Crystal & Space group & Case & Method & Remark & Result \\
\hline
Ba2Sc2O5 & Pbam & at 600 K & r²SCAN & - & lattice thermal conductivity within one 100 nm grain (a) 2.3 W/(m K); lattice thermal conductivity within one 100 nm grain (b) 1.9 W/(m K); lattice thermal conductivity within one 100 nm grain (c) 1.9 W/(m K) \\
zirconium disulfide & Fd-3m & - & r²SCAN & - & volume 24 Å³/atom \\
wurtzite aluminum nitride & - & N–N defect pair (N_i–N_i) & PBE0 & the host may rearrange around N_i–N_i(-4); N_i–N_i(-4) may not be converged & transition level above valence band (-2/-4) 5.58 eV \\
MgO10P2Ti2 & Fdd2 & - & r2SCAN shifted to the HSE06 gap & - & refractive index at long wavelengths 1.86; electronic permittivity 3.47; refractive index at 589 nm 1.91; birefringence at long wavelengths 0.128; birefringence at 589 nm 0.148; Abbe number 27 \\
Cu2Cr3HfS8 & Pmna & Cr and Hf on each other's sites, charge: 0 & r²SCAN & - & energy to exchange two nearby atoms -0.02 eV \\
HfRuSc & Pmmm & - & PBEsol & - & volume 18 Å³/atom \\
CoGaNd3S7 & P6_3 & - & r²SCAN & - & electrons per atom (filled shells, Nd 5d) 1.8; electrons per atom (filled shells, Co 3d) 7.4; band centre from the valence band top (filled shells, Co 3d) -2.42 eV; electrons per atom (filled shells, Ga 4s) 0.9; band centre from the valence band top (filled shells, Ga 4s) -7.89 eV; electrons per atom (filled shells, Ga 4p) 1.7 \\
Ca2Cu15Ga2 & R-3m & - & r²SCAN & - & mean interband ε2 from 800 to 2500 nm 55 \\
Ga2PtZr & Pnma & (001) surface plane, 14.8 Å thick film & vdW-DF3-opt2 & - & density of states within about 0.2 eV of the Fermi level 0.468 states/eV per atom \\
Ga8MnZr2 & P4/mmm & - & r²SCAN & - & plasma frequency 3.65 eV; rms Fermi velocity 5.23 ×10⁵ m/s; resistivity times mean free path 21.0 ×10⁻¹⁶ Ω m²; lowest plasma frequency 3.56 eV; highest plasma frequency 3.82 eV; resistivity times mean free path along best axis 19.2 ×10⁻¹⁶ Ω m² \\
CaO6Si2Zn clinopyroxene & - & (110) surface plane, O (out of SiO2) termination above SiO (out of SiO2) and O & r²SCAN & - & outer atoms move out from slab middle (O) -0.40 Å \\
barium titanium sulfide & Cmc2_1 & - & r2SCAN shifted to the HSE06 gap & - & theoretical onset above band gap 0.53 eV; onset of direct absorption at 10 per μm 1.56 eV; direct absorption at 589 nm 10 per μm; efficiency of an ideal solar cell 0.5 μm thick by direct absorption 15.6 % \\
CsCuTe3 & C2/c & - & r2SCAN+rVV10 & - & field gradient Vzz (Cs) 1.95 ×10²¹ V/m²; field gradient's asymmetry (Cs) 0.77; quadrupole coupling size (Cs) 0.162 MHz; highest NQR line (Cs) 0.033 MHz; field gradient Vzz (Cu) -5.80 ×10²¹ V/m²; field gradient's asymmetry (Cu) 0.42 \\
Al3Ir2NiTi3 & P-62m & biaxially strained by +4.5% in the (0001) plane, cell otherwise fixed & MACE-MPA-0 (machine-learned potential) & - & lowest optical phonon at the zone centre (negative if imaginary) 58.82 cm⁻¹ \\
Zr3Fe8Sn & R3m & - & r²SCAN & - & states at the Fermi level 0.37 per eV per atom \\
zinc-blende indium phosphide & - & interstitial Hf diffusion, doubly positive & RPA+ on r2SCAN's orbitals & - & migration barrier (in all three dimensions) 1.27 eV \\